DFT results

| Formula | Space group | Case | Method | Remark | Result | experiment |
|---|---|---|---|---|---|---|
| Fr$_2$KCu$_2$Cl$_6$ | C2/m | - | r²SCAN+rVV10 | - | hull distance 40 meV/atom; total density of states (TDOS) at E$_F$ 0.67 per eV per atom; bare electronic specific heat coefficient γ 17.4 mJ/(mol K²); mass per unit volume 3.94 g/cm^3; spin-orbit-corrected formation energy per atom -1.574 eV atom⁻¹ | - |
| IrNi6Au | P4/mmm | on the lattice of IrNi6Cu | PBEsol+DMFT | - | Sommerfeld coefficient 47.424 mJ/(mol K²) | - |
| La$_2$MnGe$_3$ | Pmm2 | - | r²SCAN | - | hull distance 68 meV/atom; crystal binding energy relative to isolated atoms 4.51 eV atom⁻¹; total density of states (TDOS) at E$_F$ 0.48 per eV per atom; bare electronic specific heat coefficient γ 6.78 mJ/(mol K²); mass per unit volume 6.42 g/cm^3 | - |
| La3Pt3Al8 | C2/m | - | r²SCAN | - | hull distance 90 meV/atom; crystal binding energy relative to isolated atoms 4.97 eV atom⁻¹; total density of states (TDOS) at E$_F$ 0.45 per eV per atom; bare electronic specific heat coefficient γ 14.7 mJ/(mol K²); mass per unit volume 7.31 g/cm^3; spin-orbit-corrected formation energy per atom -0.856 eV atom⁻¹ | - |
| RhFe7 | Fm-3m | on the lattice of RhNi7 | PBEsol+DMFT | - | Sommerfeld coefficient 82.48 mJ/(mol K²) | - |
| CdPt$_3$O$_6$ | Cmmm | - | r²SCAN | - | heat capacity at 50 K and constant volume 31 J/(mol K); heat capacity at 100 K and constant volume 75 J/(mol K); heat capacity at 200 K and constant volume 141 J/(mol K); heat capacity at 298 K and constant volume 183 J/(mol K); heat capacity at 600 K and constant volume 229 J/(mol K); heat capacity at 1000 K and constant volume 241 J/(mol K) | - |
| ZrPtAu | Cmcm | - | r²SCAN | - | hull distance 0.0 meV/atom; crystal binding energy relative to isolated atoms 5.91 eV atom⁻¹; total density of states (TDOS) at E$_F$ 0.33 per eV per atom; bare electronic specific heat coefficient γ 2.31 mJ/(mol K²); mass per unit volume 14.82 g/cm^3; spin-orbit-corrected formation energy per atom -0.970 eV atom⁻¹ | - |
| Ti2PtCu2AuZn2 | P-4m2 | - | r²SCAN | - | hull distance 37 meV/atom; crystal binding energy relative to isolated atoms 4.07 eV atom⁻¹; total density of states (TDOS) at E$_F$ 0.64 per eV per atom; bare electronic specific heat coefficient γ 12.00 mJ/(mol K²); mass per unit volume 10.73 g/cm^3; spin-orbit-corrected formation energy per atom -0.423 eV atom⁻¹ | - |
| V12Si3P | Pmmm | - | r²SCAN | - | hull distance 5 meV/atom; crystal binding energy relative to isolated atoms 5.15 eV atom⁻¹; total density of states (TDOS) at E$_F$ 1.20 per eV per atom; bare electronic specific heat coefficient γ 45.1 mJ/(mol K²); mass per unit volume 5.97 g/cm^3 | - |
| Sc6Si2Te3Se | C2/m | - | r²SCAN | - | hull distance 9 meV/atom; crystal binding energy relative to isolated atoms 4.85 eV atom⁻¹; total density of states (TDOS) at E$_F$ 0.41 per eV per atom; bare electronic specific heat coefficient γ 11.5 mJ/(mol K²); mass per unit volume 4.74 g/cm^3; spin-orbit-corrected formation energy per atom -1.273 eV atom⁻¹ | - |
| SbOF$_3$ | P$\bar{1}$ | - | r²SCAN+rVV10 | - | heat capacity at 50 K and constant volume 21.5 J/(mol K); heat capacity at 100 K and constant volume 46.5 J/(mol K); heat capacity at 200 K and constant volume 79.0 J/(mol K); heat capacity at 298 K and constant volume 96.5 J/(mol K); heat capacity at 600 K and constant volume 115.5 J/(mol K); heat capacity at 1000 K and constant volume 121.0 J/(mol K) | - |
| Co$_2$AsTe$_2$ | P6$_3$/mmc | two-dimensional structure, layer count 3 | PBEsol+DMFT | - | Sommerfeld coefficient 7.345 mJ/(mol K²) | - |
| a-Ge–Te–Se (33 at.% Ge, 8 at.% Te and 59 at.% Se) | - | - | r²SCAN+rVV10 | a learned potential made the glass | phonon contribution to the entropy at 300 K 4.88 k_B per atom; vibrational zero-point energy 27.6 meV/atom | - |
| Pd$_{14}$CuGe | Amm2 | - | r²SCAN | - | hull distance 41 meV/atom; crystal binding energy relative to isolated atoms 4.16 eV atom⁻¹; total density of states (TDOS) at E$_F$ 1.15 per eV per atom; bare electronic specific heat coefficient γ 43.5 mJ/(mol K²); mass per unit volume 11.45 g/cm^3 | - |
| Sr$_2$ZnCoO$_4$ | P3$_1$21 | - | PET-OMat, harmonic, at constant volume, on a structure that the potential relaxed and DFT didn't | - | constant-volume heat capacity C$_V$ at 298 K (MLIP, harmonic approximation) 172.0 J/(mol K) | - |
| Ba$_2$Mg$_2$P$_3$ | C2/m | - | r²SCAN+rVV10 | - | heat capacity at 50 K and constant volume 46.2 J/(mol K); heat capacity at 100 K and constant volume 100.8 J/(mol K); heat capacity at 200 K and constant volume 147.0 J/(mol K); heat capacity at 298 K and constant volume 161.0 J/(mol K); heat capacity at 600 K and constant volume 170.8 J/(mol K); heat capacity at 1000 K and constant volume 173.6 J/(mol K) | - |
| BaPtZn$_2$Sn | I4mm | - | r²SCAN | - | hull distance 91 meV/atom; crystal binding energy relative to isolated atoms 3.35 eV atom⁻¹; total density of states (TDOS) at E$_F$ 0.42 per eV per atom; bare electronic specific heat coefficient γ 4.95 mJ/(mol K²); mass per unit volume 8.32 g/cm^3; spin-orbit-corrected formation energy per atom -0.550 eV atom⁻¹ | - |
| K6Au2HgO | C2/m | - | r²SCAN | - | hull distance 36 meV/atom; crystal binding energy relative to isolated atoms 2.04 eV atom⁻¹; total density of states (TDOS) at E$_F$ 0.31 per eV per atom; bare electronic specific heat coefficient γ 7.3 mJ/(mol K²); mass per unit volume 4.13 g/cm^3; spin-orbit-corrected formation energy per atom -0.506 eV atom⁻¹ | - |
| LuTlS$_2$ | R$\bar{3}$m | - | GGA-PBEsol | - | lowest zone-center optical phonon frequency (negative if imaginary) 43.33 1/cm; mean linear thermal expansivity at 300 K 16.90 ppm/K; linear thermal expansion coefficient perpendicular to the c axis at 300 K 11.90 ppm/K; c-axis coefficient of thermal expansion (CTE) at 300 K 26.90 ppm/K; average Grüneisen parameter at 300 K 1.660; C$_P$(T = 300 K) 97.00 J/(mol K) | - |
| Cu2O | Imma | - | r²SCAN | - | hull distance 148 meV/atom; crystal binding energy relative to isolated atoms 3.91 eV atom⁻¹; total density of states (TDOS) at E$_F$ 0.005 per eV per atom; bare electronic specific heat coefficient γ 0.033 mJ/(mol K²); mass per unit volume 6.07 g/cm^3 | Cu2O (Pn-3m): cohesive energy 3.77 eV per atom (heats of formation); Cu2O (cuprite, Pn-3m): density 6.14 g/cm³ (from specific gravity) |
| GaAl$_5$As$_6$ | Pmm2 | - | PET-OMAD-S (machine-learned potential) | - | lowest zone-center optical phonon frequency (negative if imaginary) 57.37 1/cm; mean linear thermal expansivity at 300 K 3.751 ppm/K; average Grüneisen parameter at 300 K 0.463; C$_P$(T = 300 K) 268.6 J/(mol K); standard entropy at 298.15 K 353.8 J/(mol K) | - |
| Y$_2$FeIrGa$_4$ | Amm2 | - | r²SCAN | - | hull distance 94 meV/atom; crystal binding energy relative to isolated atoms 4.55 eV atom⁻¹; total density of states (TDOS) at E$_F$ 0.50 per eV per atom; bare electronic specific heat coefficient γ 9.52 mJ/(mol K²); mass per unit volume 8.11 g/cm^3; spin-orbit-corrected formation energy per atom -0.620 eV atom⁻¹ | - |
| amorphous Fe67Ti19Zr14 | - | - | r²SCAN | a learned potential made the glass; some cells are partly ordered | phonon contribution to the entropy at 300 K 3.78 k_B per atom; vibrational zero-point energy 33.8 meV/atom | - |
| epsilon-Ti2N | P42/mnm | - | PBEsol+DMFT | - | Sommerfeld coefficient 4.251 mJ/(mol K²) | - |